Simulation summary

Compound & Symmetry & Case & Method & Isotropic Eliashberg T$_c$ (r2SCAN, SOC-corrected where applicable) [K] \\
\hline
zirconium titanium nitride ZrTi$_6$N$_7$ & R-3, No. 148 & spin-orbit: if heavy & isotropic Eliashberg theory in r2SCAN & 5.3 \\